Simulation summary

Q: What does HSE06 give for the Sc-Co-Pt compound Sc2Co3Pt in R-3m, rhombohedral?
A: The min. optical phonon freq. at Γ (imag. as negative) is 114.3 cm^-1.

Q: What does MACE-MPA-0 (machine-learned potential) give for the Hf-Fe-Ir-Ga compound HfFeIrGa in F-43m, cubic?
A: The min. optical phonon freq. at Γ (imag. as negative) is 150.8 cm^-1.

Task: estimate the SOGGA11 result for the Ti-Nb-In compound Ti3NbIn2 in P4/mmm, tetragonal (at 10 GPa).
Answer: min. optical phonon freq. at Γ (imag. as negative) 93.51 cm^-1

Q: What does GGA-PBEsol give for the calcium copper phosphide CaCu2P2 in I4/mmm, tetragonal?
A: The min. optical phonon freq. at Γ (imag. as negative) is -59.43 cm^-1.

Q: What does SevenNet-0+D3(BJ) (machine-learned potential) give for Ba3AlO4F in I4/mcm?
A: The min. optical phonon freq. at Γ (imag. as negative) is 16.40 cm^-1.

Task: estimate the HSE06 result for BaMgAg2V2O8 in P-3 (+0.75% uniaxial strain along [1-100]).
Answer: min. optical phonon freq. at Γ (imag. as negative) 40.30 cm^-1

Q: What does r²SCAN give for the silver bismuth sulfide AgBi3S6 in P-1, triclinic?
A: The min. optical phonon freq. at Γ (imag. as negative) is 30.78 cm^-1.

Task: estimate the vdW-DF3-opt1 result for Ca3InN in Pm-3m.
Answer: min. optical phonon freq. at Γ (imag. as negative) 107.8 cm^-1

Q: What does SevenNet-0 (machine-learned potential) give for the W-Pt compound WPt5 in R32, rhombohedral?
A: The min. optical phonon freq. at Γ (imag. as negative) is 45.12 cm^-1.

Q: What does r²SCAN give for monoclinic HfO2 in P21/c?
A: The min. optical phonon freq. at Γ (imag. as negative) is 116.1 cm^-1, the average lattice thermal conductivity at 300 K is 12.52 W m-1 K-1 and the average κ_L at 300 K (isotopically pure) is 12.56 W m-1 K-1.
Experimentally, it has a thermal conductivity of 1.14 W/(m K) (monoclinic).

Task: estimate the HISS result for the Pd-In compound Pd2In3 in P-3m1, trigonal (+1% uniaxial strain along [11-20]).
Answer: min. optical phonon freq. at Γ (imag. as negative) 88.69 cm^-1

Task: estimate the SevenNet-l3i5 (machine-learned potential) result for Pb3Ge4S3Se4 in R3m, rhombohedral.
Answer: min. optical phonon freq. at Γ (imag. as negative) -70.48 cm^-1

Q: What does BEEF-vdW give for CaLa2Ga3 in P4/mmm?
A: The min. optical phonon freq. at Γ (imag. as negative) is 83.01 cm^-1.

Q: What does HSE06 give for CuSnAs in P63mc?
A: The min. optical phonon freq. at Γ (imag. as negative) is 17.54 cm^-1.

Q: What does r²SCAN give for the Mg-Rh-Ga compound Mg3RhGa2 in Immm, orthorhombic (+2% uniaxial strain along [100])?
A: The min. optical phonon freq. at Γ (imag. as negative) is 85.15 cm^-1.

Task: estimate the r²SCAN result for Al3AsSb2 in I-4m2 (-1.5% uniaxial strain along [001]).
Answer: min. optical phonon freq. at Γ (imag. as negative) 66.79 cm^-1, average lattice thermal conductivity at 300 K 41.73 W m-1 K-1, lattice thermal conductivity perpendicular to the c axis at 300 K 46.27 W m-1 K-1 and average κ_L at 300 K (isotopically pure) 42.96 W m-1 K-1